Computed values

Crystal; Space group; Case; Theory; Remark; Result
Ni5PdPt6; #65; -; r²SCAN; -; volume 13 Å³ per atom
Sc4Ru2Zn; R-3m; -; r²SCAN; -; energy of formation -0.4 eV per atom
Ca2AgF6; #2; -; r²SCAN; -; "shear modulus 32.3 GPa; Young's modulus 84.1 GPa; Poisson ratio 0.30; density 4.10 g/cm³; hydrostatic bulk modulus 68.9 GPa; universal anisotropy index 0.59"
UO3 (uranium(VI) oxide); #19; (100) surface plane, 7.8 Å film; r2SCAN+rVV10; -; surface electron affinity 5.8 eV
Na3PTe4; #217; -; r2SCAN+rVV10; -; "colour CIELAB (L*) 62; colour CIELAB (a*) -1; colour CIELAB (b*) -4; colour CIELAB (C*) 4"
Ni2Rh; #11; -; r²SCAN; -; "nearest neighbours (Ni–Ni) 2.49 Å; nearest neighbours (Ni–Rh) 2.52 Å"
ordered Ba0.75Sr0.25O; #221; -; r²SCAN; -; "bulk over shear modulus 1.93; longitudinal sound speed 4.83 km/s; transverse sound speed 2.67 km/s; mean sound speed 2.98 km/s; Debye temperature 325 K; minimum lattice thermal conductivity 0.76 W/(m K)"
Hf2CuN; #63; -; r²SCAN; metallic, and in good metals electrons carry most of the heat; "bulk over shear modulus 2.09; longitudinal sound speed 4.85 km/s; transverse sound speed 2.62 km/s; mean sound speed 2.93 km/s; Debye temperature 358 K; minimum lattice thermal conductivity 0.95 W/(m K)"